{"compound": "YScO₂S", "space_group": "P4mm, #99", "method": "DFT (r2SCAN)", "unit cell volume [Å³]": 85.12, "number of formula units Z": 1, "volume per atom [Å³]": 17.02}
{"compound": "K2NaAlP2", "space_group": "Ibam", "method": "DFT-PBE", "unit cell volume [Å³]": 618.2, "number of atoms in the cell": 24, "volume per atom [Å³]": 25.76}